Simulation summary

When Ru-99 Mossbauer data on Ta2Nb10RuAu3 in Pmmm is calculated with r²SCAN, the isomer shift against Ru metal (Ru) is 0.12 mm/s, the quadrupole coupling (Ru) is 0.04 mm/s, the field gradient Vzz (Ru) is 0.50 ×10²¹ V/m² and the field gradient's asymmetry (Ru) is 0.03.